Calculated properties

[DFT (r2SCAN)] Ca3P4Pt2Zn2 (P-3m1): spectral width of the indefinite-permittivity range = 0.52 eV, average interband contribution to Im(ε) in the 800–2500 nm range = 4.6
[HSE06 + SOC] zinc-blende mercury selenide (F-43m): S_undoped(300 K) = -64 μV K⁻¹, S_undoped(600 K) = -59 μV K⁻¹, S_undoped(900 K) = -53 μV K⁻¹
[DFT (r2SCAN)] HfPdPtRh (Pmmm): N(E_F) = 0.82 per eV per atom
[DFT (r2SCAN)] BaNb2O6Ta2 (P4/mmm) (remark: metallic, and in good metals electrons carry most of the heat): K/G = 1.65, P-wave velocity V_P = 6.58 km/s, transverse sound velocity = 3.81 km/s, average sound velocity = 4.23 km/s, T_D = 535 K, minimum lattice thermal conductivity κ_min = 1.4 W/(m K)
[r²SCAN + SOC] CaFSbZn (P4/nmm), electron carriers (remark: The undoped crystal's own electrons and holes change the coefficient by 10 μV/K or more up to 10¹⁸ per cm³ at 600 K and up to 10¹⁹ at 900 K, and the second set's often at heavier doping and lower temperature too. Those values hang on the gap, and on giving electrons and holes the same relaxation time. r2SCAN usually makes a gap too narrow. HSE06 gives these bands a gap of 0.76 eV): Seebeck coefficient at 600 K and a carrier concentration of 1e+18 cm⁻³ = -242 μV K⁻¹, Seebeck coefficient at 600 K and a carrier concentration of 1e+19 cm⁻³ = -255 μV K⁻¹, Seebeck coefficient at 600 K and a carrier concentration of 1e+20 cm⁻³ = -83 μV K⁻¹
[r²SCAN+U] Mo2(PO4)3 (P1): bulk elastic modulus = 52 GPa
[r²SCAN+rVV10] Br4Cl2Fr2Po (I4/mmm): polonium 6p occupation number per atom = 2.6, bromine 4p occupation number per atom = 5.5, occupied Br 4p band center relative to the valence band maximum = -1.20 eV, chlorine 3p occupation number per atom = 5.5, occupied Cl 3p band center relative to the valence band maximum = -1.70 eV
[hybrid DFT (HSE06)] C14H2F10N2 (P21/c): calculated lowest direct bandgap = 3.34 eV, calculated band-gap energy (incl. SOC) = 3.29 eV